Computed values

Calculations on ordered In0.25Ga0.75N in P-4m2 with r²SCAN yield an average volume per atom of 12 Å³ per atom. Calculations on Li3PtO4 in P2/c with HSE yield a calculated VBM–CBM gap of 1.0 eV. With r2SCAN+rVV10, we obtain for Ba2NiZrS5 in Cmc21 an average volume per atom of 24 Å³ per atom. Calculations on Yb2WO6 in P2/c with r²SCAN yield an absolute difference between majority- and minority-spin VBM energies of 0.48 eV and an onset of opposite-spin states above the bottom of the conduction band of 2.47 eV. Calculations on Ca2AsI in R-3m with HSE yield a κ_lat (a axis, 300 K, HSE06 BTE) of 2.11 W m-1 K-1, a κph,b (300 K, HSE06 BTE) of 2.11 W m-1 K-1, a c-axis lattice thermal conductivity at 300 K from the Boltzmann transport equation with HSE06 of 1.02 W m-1 K-1, a phonon MFP at 50% of cumulative κL at 300 K from the HSE06 Boltzmann transport equation of 6.0 nm, an orientation-averaged phonon thermal conductivity at 300 K excluding phonon-isotope scattering (BTE with the HSE06 hybrid functional) of 1.76 W m-1 K-1 and a relative weight of the four-phonon channel in the scattering of phonons that carry heat, from HSE06-based Boltzmann transport at 300 K of 19.0 %. With r²SCAN, we obtain for ordered Hf0.2Zr0.6Ti0.2 in Cmcm a minimum Zr–Ti interatomic distance of 2.74 angstrom, a minimum Hf–Ti interatomic distance of 2.93 angstrom and a nearest-neighbour Zr–Zr distance of 3.06 angstrom. With r²SCAN, we obtain for CdZnGe2As4 in I-4 (at 600 K) an a-axis phonon thermal conductivity κph of 4.6 W m-1 K-1, a κ_lat (b axis) of 4.6 W m-1 K-1 and a lattice thermal conductivity along [001] of 4.7 W m-1 K-1. With r2SCAN+rVV10, we obtain for NpSb in Fm-3m a volumetric mass density of 9.48 g cm⁻³. With r²SCAN, we obtain for TiRhZn in P-3m1 a reflectivity (450 nm) of 47 %, a reflectivity (550 nm) of 49 %, a reflectivity (633 nm) of 55 % and a reflectivity (650 nm) of 56 %. Calculations on IrPt8 in I4/mmm with r²SCAN yield a shear modulus of 72.2 GPa, an E-modulus of 199 GPa, a Poisson ratio of 0.38, a volumetric mass density of 21.3 g cm⁻³ and an incompressibility K of 270 GPa. With r²SCAN, we obtain for Sr2Pd4Zn3In in P-4m2 a mean atoms-in-molecules (AIM) basin volume for Sr of 18.8 Å^3, a mean atoms-in-molecules (AIM) basin volume for Pd of 24.0 Å^3, a mean atoms-in-molecules (AIM) basin volume for Zn of 16.5 Å^3 and a mean atoms-in-molecules (AIM) basin volume for In of 21.4 Å^3. With r2SCAN+rVV10, against HSE06's band edges, we obtain for sodium in an interstitial position in alacranite (As8S9) in P2/c a donor ionization energy ΔED from the conduction band edge of 0.46 eV, an acceptor transition level relative to the valence band maximum of 2.13 eV and an ionization energy of the deepest defect level, measured from the nearer band edge of 0.46 eV.